- orthorhombic IrFeSr4O8 (space group Cmmm, no. 65), Ir-193 Mossbauer data: r2SCAN meta-GGA isomer shift against Ir metal (Ir) -0.04 mm/s
- orthorhombic Ir2Co (space group Immm, no. 71), Ir-193 Mossbauer data: r2SCAN meta-GGA isomer shift against Ir metal (Ir) 0.56 mm/s
- orthorhombic In3Au2IrYGd2 (space group Amm2, no. 38), Ir-193 Mossbauer data: r2SCAN meta-GGA isomer shift against Ir metal (Ir) 0.38 mm/s
- rhombohedral IrCs4H6 (space group R-3c, no. 167), Ir-193 Mossbauer data: r2SCAN+rVV10 isomer shift against Ir metal (Ir) 0.34 mm/s
- monoclinic Ir2Ni2Ti3 (space group C2/m, no. 12), Ir-193 Mossbauer data: r2SCAN meta-GGA isomer shift against Ir metal (Ir) 1.55 mm/s
- Mn3Ir (space group P4/mmm), 193Ir Mössbauer spectrum: r2SCAN meta-GGA isomer shift against Ir metal (Ir) 0.20 mm/s
- orthorhombic IrNb5 (space group Cmmm, no. 65), Ir-193 Mossbauer data: r2SCAN meta-GGA isomer shift against Ir metal (Ir) 1.49 mm/s